According to HSE06, AlB4P4Sb (I-4) has a calculated direct gap Eg,dir of 2.411 eV.
At the r2SCAN level, CrB-type ScSi shows an average Bader volume per Sc atom of 11.7 Å3 and an average Bader volume per Si atom of 24.4 Å3.
According to r2SCAN+rVV10, Ba6Bi2ON (Fm-3m) (remark: metallic, and in good metals electrons carry most of the heat) has a K/G of 1.65, a vl of 3.44 km s⁻¹, a speed of sound (transverse waves) of 1.99 km s⁻¹, a Debye-averaged speed of sound of 2.21 km s⁻¹, a characteristic Debye temperature Θ of 206 K and a κL,min of 0.40 W m⁻¹ K⁻¹.
At the r2SCAN+rVV10 level, BaCuSi (P213) shows an incompressibility of 57 GPa.
At the r2SCAN level, Na3CeV2Se6 (C2/m) shows a net magnetization of 0.21 T and a degree of spin polarisation at the Fermi energy of 100 %.
According to HSE06, Lu on Hf's site next to interstitial F in monoclinic HfO2 (P21/c) (remark: Lu_Hf–F_i(+1) can rearrange into a lower defect; the host may rearrange around Lu_Hf–F_i(+1); a lower state of Lu_Hf–F_i(+1) may be missing; Lu_Hf–F_i(0) can rearrange into a lower defect; the host may rearrange around Lu_Hf–F_i(0); Lu_Hf–F_i can rearrange into a lower defect) has an ε(0/+) − Ev of 0.54 eV and an Ec − ε(0/+) of 5.15 eV.
At the r2SCAN with HSE06 band edges level, substitutional N on the O site in monoclinic Y2O3 (C2/m) (position 2a, x/a = 0, y/b = 0, z/c = 0) (remark: further charges may be stable) shows a zero-phonon line (ZPL) for electron capture at q = 0 of 3.54 eV.
At the r2SCAN level, Y3ScRh4 (P4/mmm) shows an Y 4d projected DOS at the Fermi level (states/eV per Y atom) of 0.26, a Sc 3d projected DOS at the Fermi level (states/eV per Sc atom) of 0.25 and a Rh 4d projected DOS at the Fermi level (states/eV per Rh atom) of 0.35.
At the r2SCAN level, La2IrPt4Ga3 (P-4m2) shows a bandgap calculated with spin–orbit coupling (SOC) of 0.00 eV.
At the MACE-MPA-0 (machine-learned potential) level, ordered NiSi0.5Ge0.5 (Fm-3m) (remark: without LO-TO splitting) shows a maximum zone-center phonon frequency (no LO-TO splitting) of 216 cm⁻¹.
According to r2SCAN+U, ZnTiSn(PO4)3 (R3c) has a formation energy of -2.44 eV/atom.
At the r2SCAN level, SrPdP (P-6m2) shows an ε2^inter(3 eV) of 4.8 and an ε2^inter(5 eV) of 6.2.